DFT results

1. UCo₂Ge₂ (uranium cobalt germanide) (space group I4/mmm): r²SCAN K0 134 GPa
2. Tb₂InGe₂ (terbium indium germanide) (space group P4/mbm): r²SCAN real dielectric function ε1(633 nm) 0.85, dielectric loss factor ε″ at 633 nm wavelength 28
3. Ag₈In₄Ga intermetallic (space group Pmm2): r²SCAN Ag 4d PDOS at EF (states/eV/Ag atom) 0.050, In 5s PDOS at EF (states/eV/In atom) 0.13, In 5p PDOS at EF (states/eV/In atom) 0.42, Ga 4s PDOS at EF (states/eV/Ga atom) 0.085, Ga 4p PDOS at EF (states/eV/Ga atom) 0.52
4. ZnNiAu2O6 (space group C2/c): r2SCAN+U DOS spin polarization at EF 99 %
5. Na₂MnNpSe₄ (sodium manganese neptunium selenide) (space group P2/m): HSE calculated E_gap 1.60 eV
6. FrLiHgTeSe (space group C222₁): GGA-PBEsol (remark: without LO-TO splitting) highest optical phonon frequency at Γ 285 cm-1
7. MgVO₂ (magnesium vanadium oxide) (space group R3̄m), (101̄4) slab, terminated by MgVO₂ over MgVO₂: r2SCAN+U on-site magnetic moment μ of the outermost V atoms 2.20 μ_B
8. Ba₂SrAs₄ (barium strontium arsenide) (space group Fdd2), H interstitial (Hᵢ): DD-RSH-CAM (+1/-1) transition level above the valence band 0.82 eV, (+1/-1) transition level below the conduction band 0.43 eV